DFT results

formula, space group, case, functional, remark, result, experiment
monoclinic SrSb₂, "P2₁/m, #11", -, PET-OMat-S (machine-learned potential), -, atomic volume 32.5 Å^3/atom, -
Im3̄m niobium(110)/Fm3̄m sodium chloride (100) interface, -, -, r²SCAN+rVV10 with HSE06 band edges, this method failed a lab check: a barrier's change between two metals on one substrate, E_c − E_F at the interface 1.75 eV; E_F − E_v at the interface 4.93 eV, -
trigonal TcLiKBr₆, "P3̄1c, #163", -, r²SCAN+rVV10, -, m_h (∥ ab) 17 m_0; hole effective mass along the c axis 22 m_0, -
rhombohedral Rb₂GeTeO₆, "R3, #146", -, "PBEsol, with HSE06's band energies", -, "acoustic-phonon share of the inverse hole mobility 1/μ_h (nearest 5%) 5 %; hole momentum relaxation time 2 fs; c-axis hole mobility (tetragonal, trigonal or hexagonal crystal) 0.0 cm²/Vs; full-matrix-element hole mobility along the axis where it is largest 1 cm²/Vs; p-type Seebeck coefficient magnitude predicted by that model for 10¹⁸ carriers/cm³ 810 μV/K; density of states effective mass m*_d of holes from HSE06 bands 22.95 m_0", -
cubic LaAs₃O₆, "P4₃32, #212", -, HSE06 hybrid DFT, -, calculated E_g (direct) 4.62 eV; calculated band gap including spin-orbit coupling 4.60 eV; density 4.46 g cm⁻³; energy relative to the most stable decomposition products 135 meV per atom, -
monoclinic ordered In₀.₇₅Ga₀.₂₅Se₀.₅S₀.₅, "Cm, #8", -, rVV10, -, orientationally averaged effective hole mass (harmonic average) 0.364 m_0; G_H 16.51 GPa; aggregate Young's modulus Y (VRH) 41.78 GPa; Hill-averaged Poisson ratio 0.265, -
orthorhombic Ir₅Ca₂B₄(001) surface, "Fmmm, #69", terminated by a half-occupied layer of Ir over Ca, r2SCAN meta-GGA, -, outward displacement of the outermost Ir atoms relative to the slab centre -0.10 Å, -
orthorhombic Ga₂Ni₃La₃, "Cmcm, #63", -, r2SCAN meta-GGA, -, average Bader volume per La atom 23.8 Å^3; average Bader volume per Ni atom 19.0 Å^3; average Bader volume per Ga atom 18.3 Å^3, -
orthorhombic ordered CaMg₀.₅Zn₀.₅, "Cmcm, #63", -, r2SCAN meta-GGA, -, elastic tensor component C44 15.3 GPa; elastic tensor component C55 6.6 GPa; elastic tensor component C66 9.9 GPa, -
amorphous Al₂₂.₂Si₁₄.₈O₆₃, -, -, r²SCAN+rVV10, a learned potential made the glass; this method failed its lab check; its conductivities tend to be low, Allen-Feldman thermal conductivity at 600 K 1.35 W/(m K), -
ScPdSn, P-62m, -, r2SCAN meta-GGA, -, magnitude of the Pd quadrupole coupling constant 38.3 MHz; highest ν_NQR(Pd) 11.5 MHz, -
monoclinic ordered Hf₀.₅Zr₀.₅S₃, "Pm, #6", at 300 K, r²SCAN+rVV10, -, phonon frequency at 50% of cumulative κ_lat (grain size 100 nm) 76 cm-1; phonon frequency at 90% of cumulative κ_lat (grain size 100 nm) 173 cm-1, -
NaCl-type HoN, -, -, r2SCAN meta-GGA, -, average energy of the polar longitudinal-optic modes 66 meV, -
monoclinic NbCrTe₅, "P2₁/m, #11", -, r²SCAN+rVV10, -, formation energy from the elements -0.42 eV atom⁻¹, -
tetragonal PdMo₃V₄, "P4/mmm, #123", -, r2SCAN meta-GGA, -, interband imaginary permittivity ε″ at 3 eV 22; interband imaginary permittivity ε″ at 5 eV 11, -
NaSrIrH6, F-43m, -, r2SCAN meta-GGA, -, formation energy from the elements -0.65 eV atom⁻¹, -
cubic Os₂CsO₆, "Fd3̄m, #227", -, r²SCAN+D4, -, longitudinal acoustic velocity (v_L) 5.82 km/s; transverse acoustic velocity 3.38 km/s; Debye temperature θ_D 458 K, Debye temperature = 232 K (β-pyrochlore)
La2GaSi2, C2/m, -, r2SCAN meta-GGA, -, maximum ρλ over the transport axes 46.2 ×10⁻¹⁶ Ω m², -
swedenborgite Be₄NaSbO₇, -, -, r2SCAN meta-GGA, -, vibrational frequency with the highest IR intensity 729 cm-1; maximum IR mode intensity 4361 km/mol; ΣI_IR 10331 km/mol; wavenumber of the highest-lying longitudinal polar phonon 1005 cm-1, -
cubic MnRb₂Cl₆, "Fm3̄m, #225", at 300 K, r²SCAN+U+rVV10, -, wavenumber below which vibrational modes carry 50% of the heat current 37 cm-1; wavenumber below which vibrational modes carry 90% of the heat current 75 cm-1, -
orthorhombic HgCuSBr, "Pbam, #55", -, r²SCAN + spin-orbit coupling, -, r²SCAN bandgap including SOC 0.64 eV, -
amorphous La₂O₃, -, "Yb(La) defect, mean over sites, Fermi level at the valence band's top, against fcc Yb and double hcp La", r2SCAN meta-GGA, the same calculation in HSE06 failed its lab check; a learned potential made the glass, defect formation energy (q = -1) 3.61 eV, -
trigonal ordered MgSe₀.₁₂₅Te₀.₈₇₅, "P3m1, #156", -, DFT (PBEsol), -, lowest ω_opt(Γ) (< 0 if imaginary) 17.31 cm-1, -
triclinic MgMn₂P₂O₈, "P1̄, #2", -, r²SCAN+U, -, average on-site plus induced spin moment μ_s per Mn 5 Bohr magnetons, -